First-principles data

Task: estimate the r2SCAN meta-GGA result for Ba2PdPtO6 (P-3m1) (remark: has imaginary modes).
Answer: high-frequency relative permittivity 5.11, refractive index 2.26, birefringence Δn 0.617, sub-bandgap reflectance 0.149, αel 20.8 Å³ per formula unit and maximum polar-mode LO frequency ωLO 600 cm-1

Q: What does B1WC give for C8H12S4 (P-1) (P = 4.5 GPa)?
A: The calculated energy band gap is 2.42 eV.

Task: estimate the r2SCAN with HSE06 band edges result for an As substitutional on Se in Na2Se3 (Pnma) (4c position, (x, y, z) = (0.38, 0.25, 0.2), growth chemical potentials minimizing the defect's E_form).
Answer: formation energy (charge +1, Fermi level at VBM) 0.66 eV, formation energy (charge 0, Fermi level at VBM) 0.94 eV and formation energy (charge -1, Fermi level at VBM) 2.09 eV

Task: estimate the r2SCAN meta-GGA result for a (010)-oriented CuGeO3 surface (P2_1/c) (6.8 Å thick).
Answer: surface energy γ 1.09 J/m^2

Q: What does r2SCAN+rVV10 give for the (001) surface of ZnSiSb2 (I-42d) (ending in half a plane of Sb over ZnSi, from the bulk band edges)?
A: The surface EA is 4.00 eV.

Task: estimate the DFT (PBEsol) result for WMnO4 (Cmcm) (remark: not the ground state).
Answer: electron effective mass 1.10 m0

Task: estimate the r2SCAN meta-GGA result for Ag3PtF8 (C222).
Answer: Js 0.055 T and P(EF) -85 %

Q: What does r2SCAN meta-GGA give for Rb2ZnSnF6 (Fm-3m)?
A: The electron DOS effective mass is 1.8 m0, the effective conduction band density of states (300 K) is 6.2e+19 per cm³, the energy separation between the two lowest conduction bands is 1.33 eV, the effective mass (holes) is 1.1 m0, the density-of-states mass md* for holes is 3.3 m0 and the NV (300 K) is 1.5e+20 per cm³.